Simulation summary

compound; method; ΔE_vac on adding the sheet [eV]
Zn(10-10)/monolayer h-BN contact; r²SCAN+rVV10; -0.427